DFT results

r²SCAN with HSE06 band edges predicts that Li<sub>Ca</sub> in monoclinic CaTa<sub>2</sub>O(P<sub>4</sub>O<sub>13</sub>)(P<sub>2</sub>O<sub>7</sub>) [C2/m] (under the most favorable growth conditions for the defect) (remark: further charges may be stable) has a formation energy with Fermi level at valence band top (charge 0) of 1.62 eV and a formation energy with Fermi level at valence band top (charge -1) of 3.64 eV.

r²SCAN+rVV10 with HSE06 band edges predicts that P3121 GeO2(10-11) on P2/c ScTaO4(010) has a valence offset (film less substrate) of -0.368 eV and a conduction offset (film less substrate) of -0.729 eV.